Simulation summary

WNi₁₂In₃ (space group #123) by r2SCAN => net moment 1.13 μB/formula unit
Mg₆Bi₃As (space group #164) by r2SCAN => net moment 0.00 μB/formula unit
La₆BiO₁₂ (space group #148) by r2SCAN => net moment 1.00 μB/formula unit
WVMo₂S₈ (space group #187) by rVV10 (remark: another spin order may be lower) => net moment 0.86 μB/formula unit
La2Te2S (space group Cmc21) by HSE06 => net moment 0.00 μB/formula unit
BaCo₃Cu₂ (space group #191) by LDA (remark: another spin order may be lower) => net moment 3.73 μB/formula unit
YCu₃S₃ (space group #148) by HSE06 => net moment 0.00 μB/formula unit
M-antimony(III) oxyfluoride by r2SCAN => net moment 0.00 μB/formula unit